Simulation summary

hybrid DFT (HSE06) run on Mg3TeSe2 [#9], vanadium dopant on a Mg site, Wyckoff site 4a, x = 0.03, y = 0.41, z = 0.02 finished: (+/0) donor level above the valence band = 1.31 eV, (+/0) donor level below the conduction band = 1.93 eV
r²SCAN+rVV10 run on Rb2K2OAt2 [#139] finished: principal component of the electric field gradient at the astatine site = -1.11 ×10²¹ V/m², (V_xx − V_yy)/V_zz at the At site = 0.00
DFT (r2SCAN) run on Ga3AlP4 [#215] (remark: signs depend on the cell's orientation) finished: r41^ion = 0.51 pm/V
DFT (r2SCAN) run on BaCaPd4 [#216] finished: Drude plasma frequency = 2.52 eV, RMS Fermi velocity = 4.08 ×10⁵ m/s, interconnect figure of merit ρλ = 36.3 ×10⁻¹⁶ Ω m²
DFT (r2SCAN) run on LuYO3 [#5] (remark: signs depend on the cell's orientation) finished: linear electro-optic coefficient r32 = -0.23 pm/V, linear electro-optic coefficient r22 = -0.12 pm/V, linear electro-optic coefficient r43 = -0.09 pm/V, linear electro-optic coefficient r61 = 0.07 pm/V, linear electro-optic coefficient r12 = 0.06 pm/V, linear electro-optic coefficient r52 = -0.01 pm/V
r²SCAN+U run on YNi7O12 [#204] finished: optical reflectivity R at 450 nm = 30 %, optical reflectivity R at 550 nm = 25 %, optical reflectivity R at 633 nm = 30 %, optical reflectivity R at 650 nm = 32 %
r²SCAN + SOC run on MnFeIrAl [F-43m] finished: m_orb(Fe) for M ∥ [1 −1 1] = 0.020 μ_B, m_orb(Al) for M ∥ [1 −1 1] = -0.007 μ_B, m_orb(Mn) for M ∥ [110] = 0.041 μ_B
hybrid DFT (HSE06) run on C30H38N4O6S2 [P-1] finished: calculated minimum direct energy gap = 4.28 eV, calculated band gap with SOC = 4.22 eV
r²SCAN+U run on Ra2TiTaO6 [#139] finished: energy separation to the next valence band of the same spin = 2.12 eV
hybrid DFT (HSE06) run on ZnGe2VO6 [#14] finished: size of the largest magnetic moment inside any vanadium atomic sphere = 2.24 μ_B
DFT (r2SCAN) run on Hf2TiIr2In3 [#38] finished: Drude plasma frequency = 2.38 eV, RMS Fermi velocity = 3.81 ×10⁵ m/s, interconnect figure of merit ρλ = 36.3 ×10⁻¹⁶ Ω m², ħω_p,min = 1.64 eV, max. plasma freq. = 3.27 eV, ρλ product along the best axis = 20.8 ×10⁻¹⁶ Ω m²
r²SCAN+SOC run on VRuRhZn [#216], (110) facet, 4.2 Å slab (remark: doubtful) finished: D(E) averaged from about 0.2 eV below to about 0.2 eV above E_F = 0.656 states/eV per atom